DFT results

At the r2SCAN level, L21 ScCu2Ga shows an imaginary dielectric function ε_2 (interband only) at 0.5 eV of 18, an imaginary dielectric function ε_2 (interband only) at 0.75 eV of 13, an imaginary dielectric function ε_2 (interband only) at 1 eV of 11, an imaginary dielectric function ε_2 (interband only) at 1.25 eV of 22, an imaginary dielectric function ε_2 (interband only) at 1.5 eV of 24 and an imaginary dielectric function ε_2 (interband only) at 2 eV of 16.

At the Boltzmann equation in PET-MAD, on a structure that the potential relaxed and DFT didn't level, Cs4 Sn1 Te4 in #218 (temperature: 300) shows a coherence fraction κ_C/κ_L at 300 K (MLIP, BTE) of 40.00 %, a four-phonon scattering rate normalized to the total rate for heat-carrying phonons at 300 K (BTE with MLP force constants) of 6.0 %, a cutoff MFP giving half of the total lattice thermal conductivity at 300 K by the BTE with a machine-learned force field of 22.4 nm, a lattice contribution to the a-axis thermal conductivity at 300 K (MLFF + BTE) of 0.34 W/m·K, a b-axis lattice thermal conductivity at 300 K (machine-learned interatomic potential, phonon BTE) of 0.34 W/m·K and a c-axis κ_lat at 300 K from Boltzmann transport with a machine-learned force field of 0.34 W/m·K.